First-principles data

- SrY2O4 (space group Pnma), Y on Sr's site: r2SCAN with HSE06 band edges (remark: further charges may be stable) unpaired electron number in the q = +1 state 0.00, unpaired electron number in the q = 0 state 1
- Sn6C5Si5 (space group P3m1): HSE06 calculated energy gap 0.00 eV
- Ca3Zn3BiSb2H3 (space group R3, no. 146): LAK (remark: doubtful: it includes the strain energy of another functional's geometry) mixing energy relative to CaZnSbH and CaZnBiH in the P3m1 structure 0.944 meV per atom
- CdInSbTe (space group Pmn21, no. 31): HSE06+D3 volume per atom 33.4 Å3/atom
- AuBS2 (space group C2/c, no. 15): r2SCAN and r2SCAN+rVV10 low-frequency dielectric constant 6.2
- ThCr2Si2-type BaRu2As2 (space group I4/mmm), (101) surface, ending in As over Ru: r2SCAN mean tensile surface stress (τ11 + τ22)/2 1.0 N/m
- La2Rh4GeSb3 (space group P-4m2, no. 115): r2SCAN number of electrons in occupied 5p states per Sb atom 3.3, occupied Sb 5p band center relative to the Fermi level -3.81 eV
- Ti2Ru2CoCuAl2 (space group P-4m2, no. 115), P-4m2 order with 33% unlike pairs: r2SCAN volume per atom 13.3 Å3/atom